With r²SCAN+rVV10, we obtain for triclinic KNaSbAsF₁₀ (P1) a unit cell volume of 438.8 Å³, a number of atoms in the cell of 28 and a volume per atom of 15.67 Å³.
Calculations on perovskite zinc metagermanate (Pnma) with HSE06 yield a unit cell volume of 184.8 Å³ and a number of atoms in the cell of 20.
Calculations on GaBPAs (Pmm2) with HSE06 yield a volume of the unit cell of 66.78 Å³, a number of atoms in the cell of 4 and a volume per atom of 16.70 Å³.
With r²SCAN+rVV10, we obtain for rhombohedral As₃Te₄ (R3̄m) a volume of the conventional unit cell (hexagonal axes) of 562.8 Å³, a number of atoms in the cell of 21 and a volume per atom of 26.80 Å³.
With PBEsol, we obtain for tetragonal SrAu₂ZnSn (I4̄m2) a unit cell volume (Z = 2) of 226.7 Å³.
Calculations on orthorhombic AlB₄P₅ (Imm2) with PBEsol yield a conventional cell volume (20 atoms) of 261.6 Å³.
With PBEsol, we obtain for tetragonal Ca₄PSe₂Cl (I4/mmm) a cell volume V of 396.8 Å³ and a number of atoms in the cell of 16.
Calculations on A15 vanadium-gallium with r2SCAN (remark: doubtful) yield a unit-cell volume (8 atoms) of 108.1 Å³ and a volume per atom of 13.51 Å³.